DFT results

With DFT (r2SCAN), we obtain for LaYCo2Si4 (space group Pm) an elastic constant C11 of 222 GPa, an elastic constant C12 of 76.4 GPa, an elastic constant C13 of 82.1 GPa, an elastic constant C22 of 221 GPa, an elastic constant C23 of 71.7 GPa and an elastic constant C33 of 204 GPa.
Calculations on 4H-SiC with an a-Ga0.6La0.4O1.5 overlayer with r2SCAN with hybrid band edges (remark: a learned potential made the glass; this method failed a lab check: barrier for electrons) yield an electron injection barrier of -0.168 eV.
Calculations on Zr3Pt (space group Pm-3n) with DFT (r2SCAN) yield a volume-normalised absorption cross-section of a small spherical particle in water over 400–700 nm of 15 μm²/μm³ and a volume-normalised absorption cross-section of a small spherical particle in water over 700–1350 nm of 3.7 μm²/μm³.
With r2SCAN+rVV10 with HSE06 band edges, we obtain for interstitial Se in ScInSe2 (space group R3m) (in the growth that favours it most) (remark: further charges may be stable) an energy of formation for net charge 0 with the electron chemical potential at the VBM of 1.79 eV, an energy of formation for net charge -1 with the electron chemical potential at the VBM of 1.79 eV and an energy of formation for net charge -2 with the electron chemical potential at the VBM of 1.79 eV.
Calculations on CeAuSb (space group #194) with r2SCAN+rVV10 yield a spectral reflectance R(λ) at 450 nm of 49 %, a spectral reflectance R(λ) at 550 nm of 51 %, a spectral reflectance R(λ) at 633 nm of 49 % and a spectral reflectance R(λ) at 650 nm of 49 %.
With DFT (r2SCAN), we obtain for D019 Mg3Sn (temperature: 300 K) a cubic-to-harmonic force ratio in percent at classical thermal displacements of 22, a four-phonon share of heat-carrying phonon scattering in per cent of 7 and a wave-like tunneling share of κL in percent of 17.
With DFT (r2SCAN), we obtain for a neutral nitrogen-site vacancy (VN) in Sc3N2 (space group #164) (periodic cell with 35 atoms) a density of electronic states g(E) within roughly 0.4 eV on either side of the Fermi level of 0.465 states/eV per atom.
Calculations on Ba2Cd (space group #139) with r2SCAN+rVV10 yield a spectral width of the indefinite-permittivity range of 0.00 eV and an interband ε2 averaged over 800–2500 nm of 23.
With DFT (r2SCAN), we obtain for VCrRhIr (space group #47) a L* of 85, a CIE 1976 a* coordinate of 0.00, a yellowness (b*) of 1 and a CIE 1976 a,b chroma of 1.
Calculations on Mn2Ge (space group #194) (+1.5% shear deformation between [0001] and [11-20]) with r2SCAN+rVV10 yield a computed band gap of 0.00 eV.
With hybrid DFT (HSE06), we obtain for ordered BeZnTe0.5Se1.5 (space group #6) (+2% (100) biaxial strain) a computed band gap of 2.28 eV.
Calculations on monolayer GeS on NiAl(110) with r2SCAN+rVV10 with HSE06 band edges (remark: the sheet didn't stay whole; this method failed a lab check: a barrier's change between two contacts, against spectra) yield an electron Schottky barrier of 1.23 eV and a hole Schottky barrier of 1.17 eV.
Calculations on K3Ti2Cl9 (space group Cmc21) with r2SCAN+U+rVV10 yield a potassium 3p occupation number per atom of 6.0, a potassium 3p band centre (filled states only, valence band top at zero) of -13.40 eV, a titanium 3d occupation number per atom of 2.5, a chlorine 3p occupation number per atom of 5.5 and a chlorine 3p band centre (filled states only, valence band top at zero) of -3.32 eV.
Calculations on Ti6PdSn2 (space group P-62m) with MACE-MPA-0 (machine-learned potential) yield an E_f of -0.31 eV atom⁻¹.
With DFT (r2SCAN), we obtain for NH4Ga3F9 (space group #186) a crystal density of 3.69 g/cc, an E_compound − E_competing phases of 99 meV/atom, an energy of cohesion of 3.87 eV atom⁻¹ and a density of states at the Fermi energy of 0.05 per eV per atom.
Calculations on YTiSi(1 0 0) (space group #129) (outermost layer YTiSi, subsurface YTiSi) with DFT (r2SCAN) yield a direction-averaged surface stress (tensile positive) of 1.4 N/m.
Calculations on Na2TeO3 (space group #14) with hybrid DFT (HSE06) yield a computed direct gap Eg^dir of 4.37 eV and a computed fundamental gap including spin–orbit effects of 4.30 eV.
With r2SCAN+U, we obtain for Ba2VF6 (space group #14) a spin splitting between the valence band edges of 4.89 eV and an opposite-spin conduction band edge above the CBM of 0.14 eV.
Calculations on La3ScSn2 (space group #71) with DFT (r2SCAN) yield an E_f of -0.72 eV atom⁻¹.
Calculations on YBiSe3 (space group #160) (temperature: 600 K) with r2SCAN+rVV10 yield an ω at 50% κph accumulation (100 nm grains) of 42 cm-1 and an ω at 90% κph accumulation (100 nm grains) of 92 cm-1.
With DFT (r2SCAN), we obtain for Hf3InC (space group #63) an absorptive part of the interband relative permittivity at 0.5 eV of 31, an absorptive part of the interband relative permittivity at 0.75 eV of 18, an absorptive part of the interband relative permittivity at 1 eV of 12, an absorptive part of the interband relative permittivity at 1.25 eV of 10, an absorptive part of the interband relative permittivity at 1.5 eV of 13 and an absorptive part of the interband relative permittivity at 2 eV of 17.
With MACE-MPA-0 (machine-learned potential), we obtain for Ti8CoIr (space group #83) (1:1 superlattice) a VRH shear modulus G of 44.95 GPa, a Young's modulus (Voigt–Reuss–Hill average) of 122.0 GPa, a Poisson's ratio (Hill) of 0.357, an isotropic aggregate VP of 5.489 km/s, a polycrystalline shear wave velocity of 2.585 km/s and a Debye temperature ΘD from the average sound velocity of 346.2 K.
With r2SCAN+rVV10, we obtain for PdTiTe4 (space group #10) an elastic constant C44 of 18.5 GPa, an elastic constant C55 of 13.5 GPa, an elastic constant C66 of 11.5 GPa, an elastic constant C15 of 0.1 GPa, an elastic constant C25 of -5.5 GPa and an elastic constant C35 of 12.0 GPa.
With hybrid DFT (HSE06), we obtain for Sb on Si's site in NaSi (space group C2/c) (site 8f at 0.06 0.2 0.69) (remark: further charges may be stable) a (+/-) charge transition level above the VBM of 1.19 eV and a (+/-) charge transition level below the CBM of 0.48 eV.
Calculations on interstitial zirconium (Zr_i) diffusion in GaN (wurtzite, q=+2) with DFT (r2SCAN) (remark: this method missed its lab check) yield a diffusion barrier in the (0 0 1) plane of 1.77 eV.
Calculations on FrLi2Cl3 (space group Pbcn) with r2SCAN+rVV10 yield an E_hull of 0.0 meV/atom, a crystal density of 3.69 g/cc and a ΔEf with SOC of -2.178 eV atom⁻¹.
Calculations on zirconium on the barium site (ZrBa) in NASICON-type BaZr4(PO4)6 with hybrid DFT (HSE06) yield a (2+/+) charge transition level above the VBM of 3.42 eV, a (2+/+) charge transition level below the CBM of 3.01 eV, a (+/0) charge transition level above the VBM of 4.41 eV and a (+/0) charge transition level below the CBM of 2.02 eV.
With HSE06 with r2SCAN's spin-orbit shift, we obtain for ZrNBr on In2Se3-oct a computed energy gap of In2Se3-oct of 1.50 eV and a computed energy gap of ZrNBr of 2.58 eV.
Calculations on Ba2MgGa3 (space group #8) with DFT (r2SCAN) yield a (ρλ)_max (worst transport axis) of 28.9 ×10⁻¹⁶ Ω m².
With r2SCAN+rVV10, we obtain for Zn7GeF16 (space group Pm) a crystal density of 4.89 g/cc, an E_compound − E_competing phases of 50 meV/atom and an energy of cohesion of 3.75 eV atom⁻¹.
With r2SCAN+U, we obtain for MnNb2O6 (space group #60) (temperature: 300 K) a cubic-to-harmonic force ratio in percent at classical thermal displacements of 15, a four-phonon share of heat-carrying phonon scattering in per cent of 4 and a wave-like tunneling share of κL in percent of 12.
Calculations on Ca5PtAu2 (space group #55) with DFT (r2SCAN) yield a Re(ε) at 633 nm of -9.9 and an Im(ε) at 633 nm of 12.